Simulation summary

When CdCl2·H2O (Cmcm) is calculated with r²SCAN+rVV10 shifted to the HSE06 gap, the static refractive index n(0) is 1.76, the electronic part of the relative permittivity (ε_el) is 3.08, the n(589 nm) is 1.78, the Δn (long-wavelength limit) is 0.039, the optical birefringence at 589 nm is 0.042 and the Abbe value is 39. We ran r²SCAN shifted to the HSE06 gap with spin–orbit coupling on Cs2Bi2ZnS5 (Pnma) and found that its static refractive index n(0) is 2.66, its electronic part of the relative permittivity (ε_el) is 7.09, its n(589 nm) is 3.06, its Δn (long-wavelength limit) is 0.276, its optical birefringence at 589 nm is 0.463 and its direct absorption edge (α = 1 μm⁻¹) is 1.85 eV. When C3H3NOS2 (P21/c) is calculated with r²SCAN+rVV10 shifted to the HSE06 gap, the static refractive index n(0) is 1.92, the electronic part of the relative permittivity (ε_el) is 3.67, the n(589 nm) is 2.00, the Δn (long-wavelength limit) is 0.466, the optical birefringence at 589 nm is 0.575 and the Abbe value is 13. We ran r²SCAN+U shifted to the HSE06 gap on CsMnF4·2H2O (No. 15) and found that its static refractive index n(0) is 1.48, its electronic part of the relative permittivity (ε_el) is 2.18, its n(589 nm) is 1.49, its Δn (long-wavelength limit) is 0.065, its optical birefringence at 589 nm is 0.069 and its Abbe value is 62.